Compound; Symmetry; Case; Theory; Remark; Result
monoclinic NiCo₂Fe₈; C2/m; -; r²SCAN; -; "magnetic moment at the Co site 1.98 Bohr magnetons; magnetic moment at the Ni site 1.05 Bohr magnetons"
monoclinic NiCs₂P₂S₆; P2₁/c; -; r2SCAN+rVV10; -; "pressure coefficient of the highest-frequency mode 5.1 cm-1/GPa; mode Grüneisen parameter γ of the highest optical phonon 0.17; lowest Grüneisen parameter among modes from 50 cm-1 upward 0.01; K 20 GPa"
orthorhombic Sc₂BaS₄; Pnma; -; r²SCAN; -; "Ba root mean square displacement (1D RMSD) at 0 K 0.038 Å; Sc root mean square displacement (1D RMSD) at 0 K 0.047 Å; S root mean square displacement (1D RMSD) at 0 K 0.051 Å"
trigonal GaFeTeO₆; P3̄1c; -; r2SCAN+U and HSE06; -; "wavenumber of the most intense infrared band 512 1/cm; intensity of the strongest infrared line 1829 km/mol; total IR intensity 8122 km/mol; maximum polar LO phonon wavenumber 755 1/cm"
MgSb2O4; P42/mbc; interstitial Sb; DD-RSH-CAM; further charges may be stable; "(3+/+) transition level above the valence band 2.37 eV; (3+/+) transition level below the conduction band 1.90 eV; (+/0) donor level above the valence band 2.56 eV; (+/0) donor level below the conduction band 1.71 eV; (0/−) acceptor level above the valence band 3.21 eV; (0/−) acceptor level below the conduction band 1.05 eV"
cubic NiSiGe; F4̄3m; -; PET-OMat-S (machine-learned potential); -; lowest ω_opt(Γ) (< 0 if imaginary) 216.4 1/cm
α-terbium(III) sulfide; -; evaluated at temperature T = 600 K; r²SCAN; -; "third-order force as a percentage of the second-order force for classical thermal displacements 22; four-phonon percentage of the total scattering rate of heat-carrying phonons 9; Wigner coherence term as a percentage of total κ_L 15"
orthorhombic Zn₄CoZr; Pmma; -; r²SCAN; -; magnetic moment 0.0 Bohr magnetons per atom
trigonal ScCuS₂; P3m1; -; r²SCAN; -; "electron Fröhlich coupling constant 0.900; electron polaron stabilization energy 36 meV; electron polaron effective mass 0.97 m₀; Fröhlich electron-phonon coupling parameter for holes 0.759; hole polaron binding energy 30 meV; hole effective mass including the polaron correction 0.77 m₀"
tetragonal Pd₂NpSi₂; I4/mmm; -; PBEsol; not the ground state; bulk elastic modulus 150 GPa
tetragonal Ga₉Sc₂Ca; P4/mmm; -; r²SCAN; -; DOS(E_F) 0.43 per eV per atom
ScMg2Ir; Cmcm; -; r²SCAN; -; "volume-specific absorption cross-section σ_abs/V of a small sphere in H₂O (400–700 nm) 19 μm²/μm³; volume-specific absorption cross-section σ_abs/V of a small sphere in H₂O (700–1350 nm) 7.3 μm²/μm³"
monolayer MoTe2 on Al(110); -; -; r2SCAN+rVV10; -; "W_ad (unrelaxed) 0.575 J/m^2; interfacial spacing 2.81 Å; contact work function 4.01 eV"
NbMnAu2; P4/mmm; -; r²SCAN; -; "color coordinate L* 81; a* (CIELAB colour) -1; b* 6; chroma C* 6"
monoclinic Ni₂Rb₂TeO₆; C2/m; evaluated at temperature T = 600 K; r2SCAN+U; -; "phonon frequency at which cumulative κ_lat reaches 50% of the total 76 1/cm; phonon frequency at which cumulative κ_lat reaches 90% of the total 222 1/cm"
tetragonal ZnIr₄Y₅; P4/mmm; -; r²SCAN; -; "d ln M/d ln V 1.73; K 115 GPa"